monoclinic Cs2F6LaRb (P21/c, #14) / hybrid DFT (HSE06) / calculated band gap 8.2 eV
HgCrO4 (P21/c) / DFT (r2SCAN) / elastic constant (C44) 13.0 GPa / elastic constant (C55) 16.4 GPa / elastic constant (C66) 21.3 GPa / elastic constant (C15) -5.3 GPa / elastic constant (C25) -4.2 GPa / elastic constant (C35) -1.0 GPa
monoclinic Cu3Pd4Sb2 (C2/m, #12) / DFT (r2SCAN) / elastic constant (C44) 47.6 GPa / elastic constant (C55) 28.9 GPa / elastic constant (C66) 49.9 GPa / elastic constant (C15) 14.2 GPa / elastic constant (C25) -7.6 GPa / elastic constant (C35) -12.5 GPa
monoclinic MnO6SmTe (Cc, #9) / r2SCAN+U / volume 13 Å³/atom